DFT results

crystal & symmetry & system & theory & remark & result \\
\hline
Ca2RhIr3 & R-3m & - & r²SCAN & - & antiferromagnetic-to-paramagnetic transition temperature 52 K; MFA critical temperature Tc 65 K; paramagnetic Curie temperature θp 58 K; energy width of the spin-wave spectrum 242 meV \\
2H-WSe2 & P63/mmc & Ta on W's site next to a vacancy of W & HSE06 & Ta_W–v_W(-3) may not be converged; another spin is within 0.1 eV & total spin moment for q = -3 0 Bohr magnetons \\
Na2Bi5AuO11 & P4/mbm & - & r²SCAN & - & shortest Bi–O distance 1.94 Å; shortest Au–O distance 2.01 Å; shortest Na–O distance 2.43 Å \\
AgGa(SeO4)2 & C2/m & electrons & r²SCAN + SOC & - & Seebeck coefficient at room temperature and a carrier concentration of 1e+18 cm⁻³ -384 μV K⁻¹; Seebeck coefficient at room temperature and a carrier concentration of 1e+19 cm⁻³ -195 μV K⁻¹; Seebeck coefficient at room temperature and a carrier concentration of 1e+20 cm⁻³ -60 μV K⁻¹ \\